formula & space group & functional & remark & total magnetic moment [μB/formula unit] \\
\hline
BaMo2O6 & Cmce & DFT (r2SCAN) & - & 0.00 \\
Ba4AuPbBi & I212121 & DFT (PBE) & - & 0.00 \\
Zr2TiPd2In3 & Amm2 & hybrid DFT (HSE06) & doubtful: the cell isn't fully relaxed; another spin order may be lower & 1.92 \\
Mn2GeTe4 & I-42m & PBEsol+U & - & 0.00 \\
CoPtAs & F-43m & DFT (PBEsol) & - & 0.21 \\
TlHgF3 & Pm-3m & r²SCAN+rVV10 & - & 0.00 \\
ZnAlSbS & R3m & DFT (r2SCAN) & - & 0.00 \\
CrTaNbC3 & I4mm & DFT-LDA & another spin order may be lower & 1.55 \\
Li4SmTl3 & Ima2 & DFT (r2SCAN) & 4f moments left out & 0.00 \\
rubidium hydroxide (RbOH) & P212121 & DFT (r2SCAN) & - & 0.00 \\
NiAsP & P213 & OFR2 & - & 0.00 \\
Ca3VO6 & Cmc21 & DFT (r2SCAN) & - & 0.00 \\
Li2Mn3GaO8 & R-3m & DFT (PBEsol) & another spin order may be lower & 8.00 \\
disilicon dinitride oxide (Si2ON2) & Aea2 & DFT (r2SCAN) & - & 0.00 \\
Zn3Al24O40 & Cm & DFT (r2SCAN) & - & 1.99 \\
AcGaO3 & R-3c & hybrid DFT (HSE06) & - & 0.00 \\
Mn2STe & R-3m & DFT (PBE) & not the ground state & 8.44 \\
BaLa2MnO5 & I4/mcm & DFT (r2SCAN) & - & 0.00 \\
PrTh4N5 & I4/m & DFT (r2SCAN) & 4f moments left out & 0.00 \\
NiGe2 & Cmce & DFT (r2SCAN) & - & 0.00 \\
Zr2PtSi2 & Immm & r²SCAN+rVV10 & - & 0.00 \\
YScTeSe & R3m & DFT (r2SCAN) & - & 0.00 \\
TbReCo & Cmcm & DFT (r2SCAN) & 4f moments left out & 0.00 \\
Zr2FeIn3 & P63/mmc & hybrid DFT (HSE06) & not the ground state & 3.95 \\
Mg8Al8SbO8N7 & P1 & DFT (r2SCAN) & - & 0.00 \\
Th3Pt4 & R-3 & DFT (r2SCAN) & - & 0.00 \\
La3CuGe2 & Pnma & DFT (r2SCAN) & - & 1.88 \\
Cs4EuSi2Te6 & C2 & DFT (PBE) & - & 7.00 \\
Mn2CoInN & P4/mmm & DFT (r2SCAN) & - & 0.00 \\
K2NaCuH6 & I4/mmm & DFT (r2SCAN) & - & 0.00 \\
TiMn2Al & Fm-3m & PBEsol+SOC & doubtful & 2.97 \\
FeTaF6 & Fm-3m & DFT (PBEsol) & another spin order may be lower & 3.00 \\